Calculated properties

Within GFN1-xTB (tight binding), Cu₄CdHgBr₈ in No. 38 is found to have a CBM effective mass of 0.55 m_0.
Within r²SCAN+U, Rb2UBr5F in Cm is found to have a CBM effective mass of 16.00 m_0.